At the r²SCAN+rVV10 level, a film of cubic Ge(100) on palmierite-type Sr₃V₂O₈(0001) shows a work of separation of 0.61 J m-2, a minimum atom–atom distance between film and substrate of 1.94 Å and a potential step due to the interface dipole of 3.06 eV. At the r²SCAN+rVV10 level, a film of hexagonal ZnO(101̄0) on ε-ZnO₂H₂(101) shows a work of separation of 1.35 J m-2, a minimum atom–atom distance between film and substrate of 1.60 Å and a potential step due to the interface dipole of 0.503 eV. According to r²SCAN+rVV10, Cmcm ZrTe5(010) on P63/mmc Mg(10-10) has a work of separation of 0.80 J m-2, a minimum atom–atom distance between film and substrate of 2.68 Å and a work function of the film minus that of the substrate of 0.93 eV. At the r²SCAN+rVV10 level, Fm-3m La(111) on C2/m Sc2Si2O7(110) (remark: this method failed a lab check: work of separation) shows a work of separation of 1.33 J m-2. According to r²SCAN+rVV10, F-43m ScPtSb(110) on Fm-3m K2S(111) has a work of separation of 0.57 J m-2, a minimum atom–atom distance between film and substrate of 2.53 Å and a potential step due to the interface dipole of 2.33 eV. According to r²SCAN+rVV10, a film of bcc Nb(110) on orthorhombic V₃B₄(112) has a work of separation of 5.20 J m-2, a minimum atom–atom distance between film and substrate of 2.27 Å and a work function of the film minus that of the substrate of -0.05 eV. According to r²SCAN+rVV10, a film of cubic BaZrO₃(100) on cubic SnTe(100) has a work of separation of 0.69 J m-2, a minimum atom–atom distance between film and substrate of 2.16 Å and a potential step due to the interface dipole of -0.73 eV. At the r²SCAN+rVV10 level, Im-3m V(110) on P4/mmm TiAl(101) shows a work of separation of 4.61 J m-2, a minimum atom–atom distance between film and substrate of 2.59 Å and a work function of the film minus that of the substrate of 0.537 eV. According to r²SCAN+rVV10, a film of α-BaCu₂S₂(001) on tetragonal AlInAs₂(100) [zincblende (110)] has a work of separation of 1.34 J m-2, a minimum atom–atom distance between film and substrate of 2.23 Å and a potential step due to the interface dipole of 0.419 eV. At the r²SCAN+rVV10 level, a film of tetragonal Ta₂Ni(211) on cubic PtSn₂(110) shows a work of separation of 3.12 J m-2, a minimum atom–atom distance between film and substrate of 2.57 Å and a work function of the film minus that of the substrate of -0.19 eV. According to r²SCAN+rVV10, a film of WC-type MoP(0001) on tetragonal MnPd(110) has a work of separation of 4.09 J m-2, a minimum atom–atom distance between film and substrate of 2.59 Å and a work function of the film minus that of the substrate of -0.00127 eV. At the r²SCAN+rVV10 level, a film of triclinic Ca₂V₂O₇(100) on rhombohedral AlF₃(011̄2) shows a work of separation of 1.14 J m-2, a minimum atom–atom distance between film and substrate of 1.89 Å and a potential step due to the interface dipole of -2.50 eV.